AgInSe2 [#140] was studied in CHGNet 0.3.0 (machine-learned potential), where its unit cell volume (Z = 4) equals 388.3 Å³.
Within DFT (LDA), Pb4SiIBr3 [#215] is found to have a unit cell volume of 340.9 Å³, a number of formula units Z of 1 and a volume per atom of 37.88 Å³.
Within r²SCAN+rVV10, Au3TeBr [R3m] is found to have a unit cell volume (hexagonal axes) of 407.2 Å³ and a number of formula units Z of 3.
Within DFT-PBEsol, CsCl-type TiCo is found to have a unit cell volume of 25.53 Å³, a number of atoms in the cell of 2 and a volume per atom of 12.76 Å³.
LaZnPO [P4/nmm] was studied in DFT-PBE, where its unit cell volume equals 146.5 Å³ and its number of formula units Z equals 2.
K2TeO3 [Cc] was studied in MACE-MPA-0 (machine-learned potential), where its unit cell volume equals 499.5 Å³ and its number of formula units Z equals 4.
Within DFT-HSE06, AuInI4 [#82] is found to have a unit cell volume (12 atoms) of 539.4 Å³ and a volume per atom of 44.95 Å³.
Nb4AuAlC2 [#187] was studied in PET-MAD-S 1.6 (machine-learned potential), where its unit cell volume equals 117.5 Å³ and its number of formula units Z equals 1.